Computed values

Crystal  Symmetry  System  Method  Result
Mg(ClO4)2·2H2O  C2/m  (001) surface, ending in O over Cl, from the bulk band edges  HSE  surface ionisation energy 10.29 eV
HfPd12Al3  P4/mmm  -  r²SCAN  plasma frequency ωp 3.59 eV; RMS Fermi velocity 3.45 ×10⁵ m/s; ρ0λ product 15.6 ×10⁻¹⁶ Ω m²; minimum unscreened plasma frequency 2.50 eV; maximum plasma frequency 4.03 eV; ρ0λ along the best axis 13.1 ×10⁻¹⁶ Ω m²
interface of silicon with Ge0.625Si0.375 on Si(001)  -  -  HSE06+SOC  CBO (Ge0.625Si0.375 − Si) 0.226 eV; VBO (Si − Ge0.625Si0.375) -0.656 eV; computed energy gap of Si 1.123 eV; computed energy gap of Ge0.625Si0.375 0.693 eV
Ca2MoN3  P-1  -  r²SCAN  ratio of bulk modulus to shear modulus 2.32; longitudinal acoustic velocity 6.21 km/s; transverse speed of sound 3.25 km/s; average speed of sound 3.64 km/s; Debye characteristic temperature 438 K; amorphous limit of the lattice thermal conductivity 1.2 W/m·K